DFT results

When Hf2In2C (R-3m) is calculated with r²SCAN+SOC, the unit cell volume (hexagonal axes) is 290.8 Å³ and the number of atoms in the cell is 15.
When In2AlAsSb2 (P3m1) is calculated with PET-OMat-S (machine-learned potential), the unit cell volume (6 atoms) is 192.0 Å³.
We ran PBEsol on NaAu4Bi2 (R-3m) and found that its unit cell volume (hexagonal axes, Z = 3) is 475.3 Å³.
We ran r2SCAN on LaIn2 (Imma) and found that its unit cell volume is 341.4 Å³ and its number of atoms in the cell is 12.
We ran PBEsol on Nb2TiN3 (Immm) and found that its unit cell volume (12 atoms) is 121.3 Å³.
When LiScTi2O6 (R3) is calculated with r2SCAN, the unit cell volume (hexagonal axes, 30 atoms) is 312.6 Å³ and the volume per atom is 10.42 Å³.
We ran BLYP+D3(BJ) on Rb2NaInF6 (I4/m) (remark: doubtful) and found that its unit cell volume (20 atoms) is 336.1 Å³.
When Rb4Ta3NbO12 (Im-3m) is calculated with HSE06, the unit cell volume is 522.1 Å³ and the number of atoms in the cell is 40.
We ran r²SCAN+D4 on PtC2O2Cl2 (P-1) and found that its unit cell volume (14 atoms) is 285.6 Å³.
When FeNi2Pd9 (P4/mmm) is calculated with r2SCAN, the unit cell volume (Z = 1) is 169.4 Å³ and the volume per atom is 14.12 Å³.
When Mn3Ru3Ge2 (Amm2) is calculated with PBE, the unit cell volume is 214.4 Å³ and the number of atoms in the cell is 16.
We ran PBEsol on NaI (Fm-3m) and found that its unit cell volume (8 atoms) is 262.7 Å³.